According to SG4, PbCdAs2 in Amm2 has a calculated VBM–CBM gap of 0.0 eV.